DFT results

When Na9CeSi4S12 (C2, No. 5) is calculated with r2SCAN, the formation energy from the elements is -1.34 eV per atom.

We ran PBEsol on KTlBr2 (R-3m, No. 166) and found that its formation energy from the elements is -1.37 eV per atom.

When CoPt2Cu (R-3m, No. 166) is calculated with r2SCAN, the formation energy from the elements is -0.11 eV per atom.

We ran r2SCANh on Be2C (P63mc, No. 186) and found that its formation energy from the elements is -0.15 eV per atom. When Be2C (Fm-3m) is measured, the formation enthalpy is -27.06 kcal/mol (298 K).

When KTa4Re2Sb4 (P4/mmm, No. 123) is calculated with r2SCAN+rVV10, the formation energy from the elements is -0.12 eV per atom.

When Cr6SnGe (P-6m2, No. 187) ((1+1) SL) is calculated with r2SCAN, the formation energy from the elements is 0.40 eV per atom.

When Cu2GaAlTe4 (I-4, No. 82) is calculated with mBEEF (remark: doubtful: it includes the strain energy of another functional's geometry), the formation energy from the elements is -0.40 eV per atom.

We ran PBEsol on Ca2AgBiTe4 (P2/m, No. 10) and found that its formation energy from the elements is -0.78 eV per atom.

When Sc4Rh3Al (P4/mmm, No. 123) is calculated with r2SCAN, the formation energy from the elements is -0.88 eV per atom.

When Sr3CaSe8 (P2, No. 3) is calculated with PET-OMat-S (machine-learned potential), the formation energy from the elements is -1.30 eV per atom.

We ran r2SCAN+rVV10 on Cu3Si2Bi3 (P1, No. 1) and found that its formation energy from the elements is 0.03 eV per atom.

When La2Ag2Sn (P4/mbm) is calculated with r2SCAN, the formation energy from the elements is -0.49 eV per atom.

We ran MACE-MPA-0 (machine-learned potential) on LaCoSnN (P4/nmm) and found that its formation energy from the elements is -0.56 eV per atom.

We ran r2SCAN+rVV10 on K8Pb3HgCl16 (C2/m, No. 12) and found that its formation energy from the elements is -1.87 eV per atom.

When Au5ZnGa (Cm, No. 8) is calculated with r2SCAN, the formation energy from the elements is -0.11 eV per atom.

When PdSnS3 (C2/m, No. 12) is calculated with LDA (remark: doubtful: it includes the strain energy of another functional's geometry), the formation energy from the elements is -0.42 eV per atom.

When TlNiRu2O8 (C2/m) is calculated with r2SCAN+U, the formation energy from the elements is -0.98 eV per atom.

When Lu3Te2SeH3 (R32, No. 155) is calculated with r2SCAN+rVV10 (remark: doubtful: it includes the strain energy of another functional's geometry), the formation energy from the elements is -1.33 eV per atom.

When YSc2ZrSb2 (I4mm, No. 107) is calculated with r2SCAN, the formation energy from the elements is -0.85 eV per atom.

We ran r2SCAN on Fe3Co (C2/m, No. 12) and found that its formation energy from the elements is -0.10 eV per atom.

When Ba2InReO6 (Fm-3m) is calculated with r2SCAN, the formation energy from the elements is -2.39 eV per atom.

When CdV4GaC2 (P-6m2, No. 187) is calculated with PBEsol, the formation energy from the elements is -0.49 eV per atom.

When HfPt5Al (P4/mmm) is calculated with rSCAN (remark: doubtful: it includes the strain energy of another functional's geometry), the formation energy from the elements is -1.02 eV per atom.

We ran MACE-MPA-0 (machine-learned potential) on Mg2SnZnO4 (Pm, No. 6) and found that its formation energy from the elements is -1.99 eV per atom.